Simulation summary

r2SCAN+rVV10 gives Pbca HfO2(010) on Fm-3m ZrN(100) (remark: this method missed its lab check) a high-frequency relative permittivity ε_∞ of the film normal to the interface of 4.88.